First-principles data

Task: estimate the r²SCAN+rVV10 and r²SCAN result for Ba2ZnP2 (Cmc2_1, No. 36).
Answer: mean electronic permittivity 8.76

Q: What does SevenNet-l3i5+D3(BJ) (machine-learned potential) give for Ba2LuAsO6 (Fm-3m) (remark: without LO-TO splitting)?
A: The top optical phonon is 721 cm⁻¹.

Task: estimate the PET-MAD-S 1.6 (machine-learned potential) result for Na2TlInBr4 (P-1, No. 2).
Answer: shear modulus (Hill average) 8.17 GPa, Young's modulus (Hill average) 21.59 GPa, highest zone-centre vibration of the computed cell 156.1 cm⁻¹, energy relative to the P2/m order with 46% unlike pairs 21.17 meV/atom, Poisson's ratio (Hill average) 0.322 and longitudinal speed of sound in a polycrystal 2.644 km/s

Q: What does HSE06 give for the W 4f7/2 core level of In6WO12 (R-3, No. 148)?
A: The binding energy from the valence band top is 32.35 eV.

Q: What does HSE06 give for Sn2SF2 (C2/m, No. 12)?
A: The computed least direct gap is 2.28 eV, the computed band gap with spin-orbit coupling is 2.08 eV and the computed least direct gap with spin-orbit coupling is 2.27 eV.

Q: What does HSE06 give for a Ba3Zr2Se7(101) slab (I4/mmm, No. 139) (terminated by half a plane of Ba, with Se beneath, from the bulk band edges)?
A: The surface electron affinity is 3.83 eV.

Q: What does r²SCAN+rVV10 give for a LaI3(010) slab (Cmcm, No. 63) (I-terminated, with 2 I beneath, from the bulk band edges)?
A: The surface ionization energy is 6.17 eV.

Q: What does r2SCAN give for Ca2Pt (Fm-3m)?
A: The energy of formation is -0.80 eV per atom.

Q: What does r2SCAN give for CaLaPuN3 (P2_1/m, No. 11)?
A: The hole mass (at 3° from c) is 1.1 m_e, the hole mass (along b) is 1.9 m_e and the hole mass (at 3° from the normal to the bc plane) is 2.1 m_e.

Task: estimate the r²SCAN+SOC result for mobile holes (h⁺) in Lu2Zr2O7 (C2/m, No. 12).
Answer: highest power factor over relaxation time (300 K) 8.6 ×10¹⁰ W/(m K² s), highest power factor over relaxation time (600 K) 12 ×10¹⁰ W/(m K² s) and highest power factor over relaxation time (900 K) 12 ×10¹⁰ W/(m K² s)

Q: What does HSE06 give for Pd12Au3Al (P4/mmm, No. 123)?
A: The computed band gap is 0.00 eV.

Q: What does r2SCAN give for MnPt5Zn4 (P4/mmm, No. 123)?
A: The mean Bader charge (Mn) is 0.99 e, the mean Bader charge (Pt) is -0.73 e and the mean Bader charge (Zn) is 0.66 e.

Q: What does r2SCAN give for a neutral Sc vacancy in ScNbSi (P4/nmm) (24-atom cell, from the pure elements)?
A: The defect formation energy is 3.44 eV.

Task: estimate the r²SCANh result for CaTa2O6 (P-31m, No. 162).
Answer: energy of formation -3.26 eV per atom

Task: estimate the r2SCAN result for CeZrN2Te (P2_1/m, No. 11).
Answer: electron mass (at 3° from the normal to the bc plane) 8.2 m_e, electron mass (at 3° from c) 17 m_e and electron mass (along b) 31 m_e

Q: What does r²SCAN+U give for VO (Pmmn, No. 59) (evaluated at temperature T = 600 K)?
A: The median free path (heat carriers) is 29 nm, the median speed (heat carriers) is 3.6 km/s and the median lifetime (heat carriers) is 6.4 ps.